Computed values

Al₅As₃Sb₂ (R3m, rhombohedral)
functional: PET-MAD-S 1.6+D3(BJ) (machine-learned potential)
atomic volume: 25.1 Å3/atom

Hf₂N₂S (P3̄m1, trigonal), Hᵢ center, growth conditions most conducive to defect formation
functional: r2SCAN with HSE06 band edges
formation energy with the Fermi level at midgap: 1.42 eV

NbRuRhAl intermetallic, (110)-oriented film, ca. 8 Å thick
functional: DFT (LDA)
average DOS within approximately ±0.2 eV of the Fermi level: 0.620 states/eV per atom

BaFeRhO₆ (barium iron rhodium oxide) (P312, trigonal), at 600 kelvin
functional: r2SCAN+U
lattice thermal conductivity κ_L in the a direction: 3.5 W m⁻¹ K⁻¹
lattice thermal conductivity along [010]: 3.5 W m⁻¹ K⁻¹
κ_L along c: 1.6 W m⁻¹ K⁻¹

TiCaSi₂O₇ (C2, monoclinic)
functional: DFT (r2SCAN)
shear modulus μ: 71.2 GPa
Young's modulus of elasticity: 186 GPa
Poisson's ratio ν: 0.31
density ρ: 3.38 g/cm³
incompressibility K: 155 GPa
universal anisotropy index A^U: 0.49

Na3TlF6 (P21/c)
functional: G0W0 with spin-orbit coupling
calculated band gap: 7.59 eV

Si2Se (Cmcm), F on Se's site
functional: hybrid DFT (HSE06)
(0/−) thermodynamic transition level above the valence band edge: 0.50 eV
(0/−) thermodynamic transition level below the conduction band edge: 0.00 eV

Ag₄ZnPd₃O₈ (silver zinc palladium oxide) (C2/m, monoclinic)
functional: hybrid DFT (HSE06)
maximum absolute site-projected moment within Pd spheres: 0.56 μB